DFT-r2SCAN predicts that Zn2SeS [P-4m2] has a shear modulus of 32.7 GPa, a Young's modulus of 85.1 GPa, a Poisson ratio of 0.30, a density of 4.76 g/cm³, a hydrostatic bulk modulus of 71.5 GPa and a universal anisotropy index of 0.83.
a hydrogen-like model (on r²SCAN+rVV10's band mass) gives Al on Si's site in Ag2HgSiTe2Se2 [C2] (remark: a hydrogen-like estimate) a defect's acceptor level, above the valence-band top of 0.03 eV and a defect's deepest level, from the nearer band edge of 0.03 eV.
DFT-r2SCAN gives V6WCr5 [Cmmm] a plasma frequency of 5.33 eV, a rms Fermi velocity of 3.68 ×10⁵ m/s, a resistivity times mean free path of 7.05 ×10⁻¹⁶ Ω m², a lowest plasma frequency of 4.83 eV, a highest plasma frequency of 6.15 eV and a resistivity times mean free path along best axis of 5.37 ×10⁻¹⁶ Ω m².
DFT-r2SCAN predicts that Eu2GdOsO6 [R-3] has an energy above hull of 79 meV/atom, a cohesive energy of 6.08 eV/atom, a density of 8.98 g/cm³ and a formation energy with spin-orbit coupling of -2.727 eV/atom.